olivine FePO4 [Pnma] by r2SCAN+U -> net moment m per formula unit 0.00 μB
Pb1 Pd3 S2 Sb1 [R$\bar{3}$m, rhombohedral] by r2SCAN meta-GGA -> net magnetic moment 0.00 μB per formula unit
Lu1 Te7 Th2 [P2$_{1}$/m, monoclinic] by r2SCAN+rVV10 -> magnetic moment 0.00 μB per formula unit
thiospinel Ni$_{2}$CoS$_{4}$ [Fd$\bar{3}$m, cubic] by DFT (PBE) -> magnetic moment 0.00 μB per formula unit
B4 Rh4 Y1 [P4$_{2}$/n, tetragonal] by r2SCAN meta-GGA -> total magnetic moment per formula unit 0.00 μB
Al1 In15 Se16 Te8 [Cm, monoclinic] by HSEsol -> net moment 0.00 μB/formula unit
Rb2AgAuCl6 [C2/m] by r2SCAN+rVV10 -> net moment 0.00 μB/formula unit
Ti3Mn4P4 [Immm] by r2SCAN meta-GGA -> total spin moment 0.00 μB per formula unit
Sc2Ni3P4 [Cmce] by r2SCAN meta-GGA -> total spin moment per formula unit 0.00 μB
Ac2 Ca1 Ge2 [P4/mbm, tetragonal] by r2SCAN+rVV10 -> magnetic moment 0.00 μB per formula unit
Cl2 Cs1 Cu1 [P3$_{2}$21, trigonal] by r2SCAN+rVV10 -> total magnetic moment 0.00 μB per formula unit
Y5Sc5Si6 [Amm2] by r2SCAN meta-GGA -> total magnetic moment per formula unit 0.57 μB
Ba1 Fe1 La1 O6 Ta1 [Cm, monoclinic] by BLYP (remark: another spin order may be lower) -> magnetic moment 4.0 μB/formula unit
Cr2 Se1 Te3 [P2$_{1}$, monoclinic] by r2SCAN meta-GGA (remark: another spin order may be lower) -> magnetic moment per formula unit 6.10 μB
Fe3 Ni1 Pd1 Pt1 [P4mm, tetragonal] by optB88-vdW (remark: not the ground state) -> magnetic moment 9.95 μB per formula unit
Al1 Bi2 O6 Ru1 [I4/m, tetragonal] by HSE03 (remark: another spin order may be lower) -> magnetic moment 1.06 μB/formula unit
Ti3Pd3GeP2 [P-62m] by r2SCAN meta-GGA -> net magnetic moment 0.00 μB/formula unit
Cr1 Mn4 Te8 [C2/m, monoclinic] by r2SCAN+rVV10 -> total spin moment 18.13 μB per formula unit
Ca2 Cu12 Ni5 [R$\bar{3}$m, rhombohedral] by r2SCAN meta-GGA -> net moment per formula unit 0.87 μB
Ce1 In1 O1 Se2 [P4/nmm, tetragonal] by r2SCAN meta-GGA -> net moment m per formula unit 0.00 μB
SrGe2S5 [Cm] by r2SCAN meta-GGA -> magnetic moment 0.00 μB per formula unit
Pd1 Sn1 Th1 [R3m, rhombohedral] by r2SCAN meta-GGA -> total spin moment 0.00 μB/formula unit
Al1 Nb1 W2 [P4$_{2}$/mmc, tetragonal] by DFT (PBEsol) -> magnetic moment per formula unit 0.00 μB
Ca1 Rh1 Sn2 [Cmcm, orthorhombic] by r2SCAN meta-GGA -> total spin moment 0.00 μB/formula unit
Al1 Cs1 O4 Ti1 [F$\bar{4}$3m, cubic] by r2SCAN meta-GGA -> net magnetic moment 0.00 μB per formula unit
Pd2 Ti1 V5 [P$\bar{4}$m2, tetragonal] by r2SCAN meta-GGA -> total spin moment 0.00 μB per formula unit
Sc1 Se3 Si1 [R$\bar{3}$, rhombohedral] by r2SCAN+rVV10 -> total spin moment per formula unit 0.00 μB
LuGaO3 [R3c] by r2SCAN meta-GGA -> net moment 0.00 μB/formula unit
Al3 La1 Pd2 [P6/mmm, hexagonal] by r2SCAN meta-GGA -> total spin moment 0.00 μB/formula unit
Au1 Cr1 Pd3 [C2/c, monoclinic] by r2SCAN meta-GGA (remark: not the ground state) -> net magnetic moment 3.88 μB/formula unit
Al2 Co2 Rh1 Ru1 Ti2 [P$\bar{4}$m2, tetragonal] by DFT (PBEsol) -> magnetic moment 0.19 μB/formula unit
Ca8Mg8Ti3Si5O32 [Pm] by r2SCANh -> magnetic moment 0.00 μB per formula unit